{"compound": "MgHgGePbP₄", "space_group": "I-4, tetragonal", "method": "MS1", "unit-cell volume [Å³]": 391.3, "number of formula units Z": 2, "volume per atom [Å³]": 24.45}
{"compound": "In₄TeSeS₂", "space_group": "P3m1, trigonal", "method": "MACE-MPA-0+D3(BJ) (machine-learned potential)", "unit-cell volume (8 atoms) [Å³]": 238.7}
{"compound": "RhRu₄", "space_group": "I4/m, tetragonal", "method": "r²SCAN", "unit-cell volume [Å³]": 136.4, "number of atoms in the cell": 10, "volume per atom [Å³]": 13.64}
{"compound": "Ga₄NP₃", "space_group": "Pmm2, orthorhombic", "method": "PET-MAD-S 1.6 (machine-learned potential)", "unit-cell volume (Z = 1) [Å³]": 141.6}
{"compound": "fcc La", "method": "PET-OMAD-S (machine-learned potential)", "unit-cell volume (4 atoms) [Å³]": 135.0}
{"compound": "rock-salt CsF", "space_group": "Fm-3m", "method": "GGA-PBE", "unit-cell volume (8 atoms) [Å³]": 228.0, "volume per atom [Å³]": 28.50}
{"compound": "Ba2HoO3Cl", "space_group": "P4/nmm", "method": "r²SCAN", "unit-cell volume (14 atoms) [Å³]": 284.3}
{"compound": "BiSb₇O₁₉", "space_group": "Pc, monoclinic", "method": "r²SCAN", "unit-cell volume (Z = 2) [Å³]": 642.1, "volume per atom [Å³]": 11.89}
{"compound": "InSbTe₄", "space_group": "C2/m, monoclinic", "method": "r2SCAN+rVV10", "unit-cell volume [Å³]": 371.9, "number of atoms in the cell": 12}
{"compound": "Sc3InO", "space_group": "Cmcm", "method": "r²SCAN", "unit-cell volume [Å³]": 375.0, "number of atoms in the cell": 20, "volume per atom [Å³]": 18.75}
{"compound": "anatase HfO₂", "space_group": "I4₁/amd, tetragonal", "method": "PW91", "unit-cell volume (12 atoms) [Å³]": 171.1, "volume per atom [Å³]": 14.26}
{"compound": "γ-Ni₂SiO₄", "method": "PBE+D3", "remark": "D3 may have made this false", "unit-cell volume (56 atoms) [Å³]": 527.0, "volume per atom [Å³]": 9.410}
{"compound": "Pt3Bi2", "space_group": "R-3m", "method": "r2SCAN+rVV10", "unit-cell volume (hexagonal axes) [Å³]": 316.8, "number of atoms in the cell": 15}
{"compound": "Tl₂O₂ClBr", "space_group": "Pmm2, orthorhombic", "method": "MACE-MPA-0+D3(BJ) (machine-learned potential)", "unit-cell volume [Å³]": 139.7, "number of atoms in the cell": 6, "volume per atom [Å³]": 23.28}
{"compound": "Ag₂Pd₅Te", "space_group": "I4mm, tetragonal", "method": "r²SCAN", "unit-cell volume [Å³]": 265.1, "number of atoms in the cell": 16, "volume per atom [Å³]": 16.57}
{"compound": "GeSiO₄", "space_group": "F-43m, cubic", "method": "GGA-PBEsol", "unit-cell volume [Å³]": 453.6, "number of atoms in the cell": 24}